We ran r²SCAN on KAuTe (P63/mmc, hexagonal) and found that its unit cell volume (Z = 2) is 188.2 Å³ and its volume per atom is 31.37 Å³.
When PbSi5 (C2/m, monoclinic) is calculated with PBEsol, the unit cell volume is 545.1 Å³ and the number of formula units Z is 4.
We ran r²SCAN on Ta3WCN3 (Pm) and found that its volume of the unit cell (8 atoms) is 85.69 Å³.
We ran r²SCAN on HfSb (P213, cubic) and found that its unit cell volume is 176.6 Å³, its number of formula units Z is 4 and its volume per atom is 22.08 Å³.
We ran HSE06 on ScNiGa5 (P4/mmm) and found that its volume of the conventional unit cell (Z = 1) is 112.8 Å³.
We ran r²SCAN on PtCuZn3 (C2/c, monoclinic) and found that its conventional cell volume (Z = 4) is 269.8 Å³.
We ran GFN1-xTB (tight binding) on SnSi5Ge6 (P-4m2) and found that its unit cell volume is 286.1 Å³ and its number of formula units Z is 1.
We ran B3LYP on Bi5GaSi6O21 (P1) and found that its unit cell volume (33 atoms) is 473.9 Å³.
We ran r2SCAN+rVV10 on IrCl4F6 (P21/c) and found that its unit cell volume is 398.6 Å³ and its number of formula units Z is 2.
We ran r2SCAN+U on K3UGe2O8 (P-3m1, trigonal) and found that its unit cell volume is 224.7 Å³, its number of formula units Z is 1 and its volume per atom is 16.05 Å³.
When K2CuAgHf2Te6 (Amm2) is calculated with r²SCAN, the volume of the unit cell is 722.2 Å³ and the number of atoms in the cell is 24.
We ran r²SCAN on Ti28Al16N17 (P3m1) and found that its volume of the conventional unit cell is 780.8 Å³, its number of atoms in the cell is 61 and its volume per atom is 12.80 Å³.
When NbW2MoSi8 (P2/m, monoclinic) is calculated with r²SCAN, the cell volume (Z = 1) is 164.2 Å³.
When Sb2OSeS (P1, triclinic) is calculated with MS1 (remark: doubtful: the cells may differ in a second way, such as a distortion that only some of them made, so their differences needn't come from the stated change), the unit cell volume is 252.0 Å³ and the number of formula units Z is 2.
When Sn2CdS3 (I4/mmm, tetragonal) is calculated with LDA, the unit cell volume is 261.9 Å³ and the number of atoms in the cell is 12.
When LaAlO3 (I4/mcm, tetragonal) is calculated with PBEsol, the conventional cell volume is 216.4 Å³, the number of formula units Z is 4 and the volume per atom is 10.82 Å³.
When Ba3TiTc2O9 (P63/mmc, hexagonal) is calculated with r²SCAN, the volume of the conventional unit cell (30 atoms) is 402.0 Å³ and the volume per atom is 13.40 Å³.
We ran PBE on AuAg2Sb3 (Fmm2, orthorhombic) and found that its unit-cell volume (Z = 4) is 554.2 Å³.
We ran WC on CdInGaSe4 (P222) and found that its volume of the conventional unit cell (Z = 1) is 187.5 Å³ and its volume per atom is 26.78 Å³.
We ran r²SCAN on Ca2RhAgN (P4/mmm, tetragonal) and found that its cell volume V (5 atoms) is 95.75 Å³.
We ran LDA on Ti4Se7Te (P3m1, trigonal) and found that its volume of the unit cell is 246.0 Å³, its number of atoms in the cell is 12 and its volume per atom is 20.50 Å³.
When NaAl5Ti2O12 (Pbam, orthorhombic) is calculated with HSE06, the cell volume V (Z = 2) is 404.8 Å³.
When Sc2NCl (R-3m) is calculated with r²SCAN, the unit cell volume (hexagonal axes) is 179.6 Å³ and the number of atoms in the cell is 12.
We ran r²SCAN on V3AlC2 (P63/mmc, hexagonal) and found that its volume of the unit cell is 130.6 Å³ and its number of formula units Z is 2.
When LiNiGe3O8 (Pc, monoclinic) is calculated with PBE+U, the volume of the unit cell is 360.4 Å³ and the number of formula units Z is 2.
When GeBiSbSe4 (I-4m2, tetragonal) is calculated with RPBE, the unit cell volume is 408.9 Å³ and the number of atoms in the cell is 14.
When Re2Cr (P-3m1, trigonal) is calculated with PBE, the cell volume V is 42.28 Å³ and the number of atoms in the cell is 3.
We ran r2SCAN+D3(BJ) on HfSSe (C2/m, monoclinic) and found that its cell volume is 285.6 Å³ and its number of formula units Z is 4.
When CaHOAt (C2/m) is calculated with r²SCAN, the unit cell volume is 358.2 Å³, the number of atoms in the cell is 16 and the volume per atom is 22.39 Å³.
When SnSi2Ge3 (Pmn21) is calculated with PET-OMAD-S (machine-learned potential), the unit cell volume is 281.7 Å³ and the number of formula units Z is 2.
We ran vdW-DF3-opt2 on Mg3Cd (P63/mmc) and found that its volume of the conventional unit cell (8 atoms) is 171.4 Å³.
We ran PBEsol on Cd3SSeTe (P3m1, trigonal) and found that its conventional cell volume (6 atoms) is 173.5 Å³ and its volume per atom is 28.92 Å³.